hybrid DFT (HSE06) run on Ta4Nb8O28ClF3 (space group Cmmm) finished: volume of the conventional unit cell (88 atoms) = 1071 Å³
PET-MAD-S 1.6 (machine-learned potential) run on Ti₂SiN (space group #166) finished: volume of the unit cell (hexagonal axes) = 149.9 Å³, number of formula units Z = 3
DFT (r2SCAN) run on Mg₇Sc₆ (space group #166) finished: cell volume (hexagonal axes) = 922.7 Å³, number of atoms in the cell = 39
rev-vdW-DF2 run on hexagonal Ge2Sb2Te5 (space group P-3m1) finished: unit-cell volume = 271.0 Å³, number of atoms in the cell = 9
DFT-PBEsol run on Sr₃SiCl₂ (space group #71) (remark: doubtful: it relaxed to a cell whose proportions differ from the given one's by over 8%) finished: cell volume V = 357.9 Å³, number of atoms in the cell = 12
r²SCAN+rVV10 run on MnHg₄Te₄Se (space group #82) finished: volume of the conventional unit cell (20 atoms) = 654.2 Å³
DFT-PBEsol run on Pt3Pd3GeSi2 (space group Amm2) finished: cell volume V = 260.0 Å³, number of formula units Z = 2, volume per atom = 14.45 Å³
DFT (r2SCAN) run on La₂BaO₂ (space group #139) finished: cell volume (Z = 2) = 339.5 Å³